Crystal & Symmetry & System & Theory & Remark & Result \\
\hline
tetragonal Ta4Pd & No. 87 & - & hybrid DFT (HSE06) & - & density of states within about 0.2 eV of the Fermi level 0.664 states/eV per atom \\
Fe6Ga2N & Fm-3m & (111) surface & DFT (r2SCAN) & - & surface energy 1.62 J/m2 \\
SbCNS3F6 & P-1 & - & r2SCAN+rVV10 & - & field gradient Vzz (N) -7.50 ×10²¹ V/m²; field gradient's asymmetry (N) 0.19; quadrupole coupling size (N) 3.71 MHz; highest NQR line (N) 2.95 MHz \\
murchisite (Cr5S6) & P-31c & (2-1-14) surface, ending in 3 S over 5 Cr & DFT (r2SCAN) & - & surface energy 0.66 J/m2 \\
amorphous SiC:H (63 at.% Si, 23 at.% C and 14 at.% H, 2.222 g/cm3) & - & - & r2SCAN+rVV10 & a learned potential made the glass; this method failed its lab check; its conductivities tend to be low & Allen-Feldman thermal conductivity (600 K) 0.744 W/(m K) \\
pyrite platinum diphosphide & - & Ge_{P}, at the chemical potential limit most favorable to the defect & r2SCAN with HSE06 band edges & - & formation energy with Fermi level in mid gap 0.14 eV \\
tetragonal TaZn2Ga4 & No. 139 & - & DFT (r2SCAN) & - & mean Bader basin volume (Ta) 15.8 Å³; mean Bader basin volume (Zn) 15.3 Å³; mean Bader basin volume (Ga) 17.6 Å³ \\
Cd3Zn2Te5 & I-4m2 & - & DFT (r2SCAN) & without LO-TO splitting & top optical phonon 183 cm-1 \\